Calculated properties

Task: estimate the DFT-r2SCAN result for Na2Pd3In (space group R-3m).
Answer: small-sphere absorption in water over the 400–700 nm range 24 μm²/μm³ and small-sphere absorption in water over the 700–1350 nm range 6.2 μm²/μm³

Task: estimate the DFT-r2SCAN result for Sr2LaFe3O9 (space group P-3m1, #164) (under biaxial strain of +1% in the (0001) plane).
Answer: DOS within ~0.4 eV of EF 0.213 states/eV per atom, spin polarisation in the vicinity of the Fermi level -5.31 %, largest local magnetic moment (spin contribution) 3.539 μB, ΔE vs. the undeformed cell 2.116 meV per atom and mean in-plane stress (negative in compression) 3.256 GPa
Experiment gives unstrained Sr2LaFe3O9 (phase not stated) an ordered moment of 2.8 μB (for Fe, Fe5+ site, charge-ordered state, approximate, neutron diffraction).

Task: estimate the DFT-r2SCAN result for Vac_Nb (q = 0) (site 1 of 3) in Nb5Ir7 (space group Pmm2, #25) (24 atoms/cell).
Answer: average outward breathing displacement of the defect's nearest neighbours -0.050 Å and max. displacement of host atoms 0.332 Å

Task: estimate the r²SCAN+rVV10 with HSE06 band edges result for F on O's site in Au2(SeO3)2(SeO4) (space group Cmc21) (site 4a at 0 0.29 0.81, in equilibrium with the phases into which the crystal would decompose).
Answer: E_form at the VBM (q = +1) -1.01 eV and E_form at the VBM (q = -1) 3.46 eV

Q: What does PBE+D3 give for gadolinium gallium garnet (Gd3Ga5O12) (space group Ia-3d, #230)?
A: The longitudinal acoustic velocity (vL) is 6.13 km s⁻¹, the shear-wave speed is 3.35 km s⁻¹ and the Debye temperature θD is 486 K.
Measurements on it find a longitudinal speed of sound of 6.4 km/s (garnet, single crystal, 293 K, Hill average of single-crystal constants, adiabatic, ultrasonic pulse), a transverse speed of sound of 3.528 km/s (garnet, single crystal, 293 K, Hill average of single-crystal constants, adiabatic, ultrasonic pulse) and a Debye temperature of 515 K (garnet, from elastic constants).

Task: estimate the r²SCAN+rVV10 result for a film of Ni2B(110) [I4/mcm] on GeO2(100) [P42/mnm].
Answer: shortest interfacial contact distance 1.92 Å and dipole potential step across the interface -1.59 eV

Task: estimate the r²SCAN+rVV10 with HSE06 band edges result for the BaO-terminated BaZrO3(001)–Zn(0001) interface.
Answer: n-type Schottky barrier 1.58 eV

Task: estimate the DFT-HSE06 result for MgSiAsP (space group Cc, #9).
Answer: calculated electronic band gap 1.86 eV